Calculated properties

orthorhombic Mg2OSe in Pmmn, No. 59, Al-on-Mg substitution, 2b position, fractional coordinates 0.25, 0.75, 0.45, optimal growth conditions for forming the defect by r2SCAN with HSE06 band edges (remark: further charges may be stable) → formation energy in the +1 charge state with the Fermi level at the valence band maximum -1.35 eV
antiperovskite SnCa3O in Pm-3m, No. 221, Sn self-interstitial, under the most favorable growth conditions for the defect by r2SCAN with HSE06 band edges (remark: further charges may be stable) → formation energy in the +2 charge state with the Fermi level at the valence band maximum 5.21 eV, formation energy in the +1 charge state with the Fermi level at the valence band maximum 4.73 eV, formation energy in the 0 charge state with the Fermi level at the valence band maximum 4.33 eV, formation energy in the -1 charge state with the Fermi level at the valence band maximum 4.39 eV, formation energy in the -2 charge state with the Fermi level at the valence band maximum 4.65 eV
rhombohedral magnesium orthotellurate (Mg3TeO6) in R-3, No. 148, C-on-O substitution, Wyckoff site 18f, x = 0.03, y = 0.2, z = 0.4, optimal growth conditions for forming this defect by r2SCAN with HSE06 band edges (remark: further charges may be stable) → formation energy in the +3 charge state with the Fermi level at the valence band maximum 0.25 eV, formation energy in the +2 charge state with the Fermi level at the valence band maximum 1.97 eV, formation energy in the +1 charge state with the Fermi level at the valence band maximum 4.48 eV, formation energy in the 0 charge state with the Fermi level at the valence band maximum 7.90 eV, formation energy in the -1 charge state with the Fermi level at the valence band maximum 11.84 eV
trigonal magnesium bismuthide, Mg self-interstitial, under the most favorable growth conditions for the defect by r2SCAN+rVV10 with HSE06 band edges (remark: further charges may be stable) → formation energy in the +2 charge state with the Fermi level at the valence band maximum 0.40 eV, formation energy in the +1 charge state with the Fermi level at the valence band maximum 0.63 eV, formation energy in the 0 charge state with the Fermi level at the valence band maximum 0.87 eV
α-boron, interstitial Li, under the most favorable growth conditions for the defect by r2SCAN with HSE06 band edges (remark: further charges may be stable) → formation energy in the +1 charge state with the Fermi level at the valence band maximum 0.41 eV
trigonal dysprosium oxide (Dy2O3) in P-3m1, No. 164, C-on-O substitution, Wyckoff 1a (0, 0, 0), at the chemical potential limit that most favors the defect by r2SCAN with HSE06 band edges (remark: further charges may be stable) → formation energy in the +4 charge state with the Fermi level at the valence band maximum -6.84 eV, formation energy in the +3 charge state with the Fermi level at the valence band maximum -4.56 eV, formation energy in the +2 charge state with the Fermi level at the valence band maximum -2.04 eV, formation energy in the +1 charge state with the Fermi level at the valence band maximum 0.52 eV, formation energy in the 0 charge state with the Fermi level at the valence band maximum 2.96 eV, formation energy in the -1 charge state with the Fermi level at the valence band maximum 5.72 eV
monoclinic V3AlO9 in C2/c, No. 15, Mg-on-Al substitution, under the most favorable growth conditions for the defect by r2SCAN with HSE06 band edges → formation energy in the +1 charge state with the Fermi level at the valence band maximum 1.51 eV, formation energy in the 0 charge state with the Fermi level at the valence band maximum 2.15 eV, formation energy in the -1 charge state with the Fermi level at the valence band maximum 3.00 eV
tetragonal Au2BaO4 in I4_1/a, No. 88, Au self-interstitial, equilibrated with the crystal's decomposition phases by r2SCAN with HSE06 band edges → formation energy in the +2 charge state with the Fermi level at the valence band maximum 3.11 eV, formation energy in the +1 charge state with the Fermi level at the valence band maximum 2.19 eV
Dy3AgGeS7 in P63, F on S's site, site 6c at 0.11 0.28 0.94, in the growth that favours it most by r2SCAN with HSE06 band edges → formation energy in the +1 charge state with the Fermi level at the valence band maximum -0.08 eV, formation energy in the -1 charge state with the Fermi level at the valence band maximum 4.45 eV
monoclinic GeSi2O6 in C2/c, No. 15, O self-interstitial, under the most favorable growth conditions for the defect by r2SCAN with HSE06 band edges → formation energy in the +2 charge state with the Fermi level at the valence band maximum 2.45 eV, formation energy in the +1 charge state with the Fermi level at the valence band maximum 1.77 eV, formation energy in the 0 charge state with the Fermi level at the valence band maximum 3.02 eV, formation energy in the -1 charge state with the Fermi level at the valence band maximum 6.77 eV, formation energy in the -2 charge state with the Fermi level at the valence band maximum 11.07 eV
orthorhombic Al4CaS7 in Pmn2_1, No. 31, Al vacancy, 4b position, fractional coordinates 0.25, 0.84, 0.73, optimal growth conditions for forming the defect by r2SCAN with HSE06 band edges → formation energy in the +3 charge state with the Fermi level at the valence band maximum -0.68 eV, formation energy in the +2 charge state with the Fermi level at the valence band maximum -0.39 eV, formation energy in the +1 charge state with the Fermi level at the valence band maximum 0.36 eV, formation energy in the 0 charge state with the Fermi level at the valence band maximum 2.56 eV, formation energy in the -1 charge state with the Fermi level at the valence band maximum 4.00 eV, formation energy in the -2 charge state with the Fermi level at the valence band maximum 6.81 eV
spinel Sc2ZnS4, N-on-S substitution, under the most favorable growth conditions for the defect by r2SCAN with HSE06 band edges → formation energy in the +1 charge state with the Fermi level at the valence band maximum 2.34 eV, formation energy in the -1 charge state with the Fermi level at the valence band maximum 2.79 eV